r²SCAN gives LaScHfO$_5$ (C2/m) a volume of the conventional unit cell of 433.3 Å³ and a number of atoms in the cell of 32.
PBE gives wurtzite gallium monoarsenide a volume of the conventional unit cell of 94.74 Å³ and a number of formula units Z of 2.
r²SCAN predicts that Sc4CSeS2 (P-1) has a volume of the conventional unit cell (16 atoms) of 274.1 Å³.
PBE+D3(BJ) gives Te$_5$Se (C2) a volume of the conventional unit cell (12 atoms) of 369.3 Å³ and a volume per atom of 30.78 Å³.
PBEsol predicts that Sn$_5$Pb$_4$Si$_3$ (P3m1) has a volume of the conventional unit cell of 388.4 Å³, a number of atoms in the cell of 12 and a volume per atom of 32.36 Å³.
r2SCAN+U predicts that NdCuO$_3$ (R$\bar{3}$c) has a volume of the conventional unit cell (hexagonal axes) of 336.3 Å³, a number of formula units Z of 6 and a volume per atom of 11.21 Å³.
r²SCAN gives CoPt$_2$Cu$_2$ (R3m) a volume of the conventional unit cell (hexagonal axes) of 198.8 Å³ and a number of atoms in the cell of 15.
LDA predicts that magnesium metaphosphate (P$\bar{3}$1m) has a volume of the conventional unit cell of 76.80 Å³ and a number of atoms in the cell of 9.